DFT results

According to r2SCAN, Sc3NbAl8 (R3m) (remark: metallic, and in good metals electrons carry most of the heat) has a K/μ of 1.17, a compressional wave velocity of 8.07 km s⁻¹, a S-wave velocity VS of 5.10 km s⁻¹, a Debye sound velocity vD of 5.61 km s⁻¹, a Debye characteristic temperature of 646 K and a lower limit of lattice thermal conductivity of 1.5 W/m-K. At the r2SCAN level, a (110) slab of Al8Cr4Tm (I4/mmm) (terminated by 2 Al, with 2 Al and TmCr2 beneath) shows a workfunction of 4.58 eV. At the r2SCAN level, a (11-20) slab of CoIrLaO6 (P312) (5.0 Å film) shows a maximum atom-resolved spin moment of 2.752 μB. According to r2SCAN, Li4O6SnTi (C2) has a calculated min. direct gap (incl. SOC) of 3.86 eV. As measured, InO4V (CrVO4-type, Cmcm) has a bulk modulus of 69 GPa. At the PBEsol level, monoclinic InO4V (C2/m) shows a K0 of 124 GPa. At the r2SCAN level, Al4Cu5LiMg3Se16Zn4 (P1) shows a modulus of rigidity (G) of 27 GPa and an E of 71 GPa. At the r2SCAN level, Yb2RhRuO6 (C2/m) shows an average Yb Bader charge of 2.00 e, an average Rh Bader charge of 1.34 e, an average Ru Bader charge of 1.71 e and an average O Bader charge of -1.18 e. According to r2SCAN+rVV10, C8H14N2O5 (Cc) has a mh* at 17° from [101] of 1.7 m_e and a mh* at 18° from [10−1] of 3.5 m_e.